Computed values

the study of a defect in HSE06 (in r²SCAN's lattice, along one configuration coordinate) run on AgPN₂ [I4̄2d], Pd substituting for Ag (Pd_Ag) finished: width of the defect's emission band at half its height, at 300 K, by HSE06 = 0.48 eV, defect's Huang-Rhys factor, by HSE06 = 7